Calculated properties

r²SCAN predicts that La3Au2Sn4 [C2/m] has a volume of the unit cell of 507.5 Å³ and a number of formula units Z of 2.
MS2 predicts that rocksalt common salt has a cell volume V of 171.4 Å³, a number of atoms in the cell of 8 and a volume per atom of 21.43 Å³.